Computed values

formula	symmetry	method	remark	result
Zr2CH	P3m1	DFT-r2SCAN	-	unit cell volume (4 atoms) 52.88 Å³
RbLi2InCl6	R-3	DFT-PBEsol	-	unit cell volume (hexagonal axes) 818.8 Å³; number of atoms in the cell 30
NbCo4Ag5	P4/mmm, no. 123	PET-OMat-S (machine-learned potential)	-	conventional cell volume 151.5 Å³; number of formula units Z 1; volume per atom 15.15 Å³
Hf3Pb3C4Ge2	Pmm2	DFT-PBEsol	-	cell volume (12 atoms) 242.4 Å³
beta-chromic phosphate	-	PET-OMat-S+D3(BJ) (machine-learned potential)	not the ground state	volume of the conventional unit cell (24 atoms) 253.4 Å³
Cu6TaVSe8	P-4m2, no. 115	PET-OMat-S (machine-learned potential)	-	unit cell volume 364.3 Å³; number of atoms in the cell 16
Cs2ZnSi	Cmcm, no. 63	PET-MAD-S 1.6 (machine-learned potential)	-	cell volume 605.0 Å³; number of atoms in the cell 16
CdAl2SnSb4	I-4, no. 82	r²SCAN+rVV10	-	cell volume 505.1 Å³; number of atoms in the cell 16
In2GaBSbP3	Pmm2, no. 25	PET-OMAD-S (machine-learned potential)	-	cell volume V (Z = 1) 175.5 Å³
Nb2Ru	C2/m	DFT-r2SCAN	-	volume of the conventional unit cell 99.31 Å³; number of atoms in the cell 6
LuSc3C3	Cc, no. 9	PET-OMat-S (machine-learned potential)	-	volume of the unit cell 398.1 Å³; number of atoms in the cell 28; volume per atom 14.22 Å³
Sc2O2Se	I4/mmm, no. 139	SevenNet-0 (machine-learned potential)	-	conventional cell volume (10 atoms) 149.8 Å³
SrAg2GeS3Se	P2_1, no. 4	DFT-PBEsol	-	volume of the unit cell 360.5 Å³; number of atoms in the cell 16
PrPm2N3	P-3m1, no. 164	DFT-r2SCAN	-	unit-cell volume (6 atoms) 101.9 Å³
Mg2Al2S5	P-3m1, no. 164	rev-vdW-DF2	-	unit cell volume 179.9 Å³; number of atoms in the cell 9
Rb2LiScF6	Fm-3m, no. 225	DFT-r2SCAN	-	unit cell volume (40 atoms) 571.0 Å³
aluminium niobate	P2/c, no. 13	SOGGA	-	conventional cell volume 119.5 Å³; number of atoms in the cell 12
TaTi2N3	Amm2, no. 38	DFT-PBEsol	-	conventional cell volume (12 atoms) 119.1 Å³
Cs2Zn3N2S	Cc, no. 9	DFT-r2SCAN	-	unit cell volume 799.0 Å³; number of atoms in the cell 32
TiTa2Se6	C2/m, no. 12	r²SCAN+rVV10	-	unit-cell volume 407.2 Å³; number of formula units Z 2; volume per atom 22.62 Å³
Ru3PtPdNi7	Pmmm	DFT-PBEsol	-	conventional cell volume (Z = 1) 143.1 Å³; volume per atom 11.93 Å³
SrGaAs	Pnma, no. 62	DFT-r2SCAN	-	volume of the conventional unit cell 312.4 Å³; number of atoms in the cell 12
AgFeCr4Se8	F-43m	DFT-r2SCAN	-	unit cell volume 1191 Å³; number of atoms in the cell 56
La2GaAl2Ge	P-6m2	DFT-r2SCAN	-	unit cell volume 144.8 Å³; number of formula units Z 1; volume per atom 24.13 Å³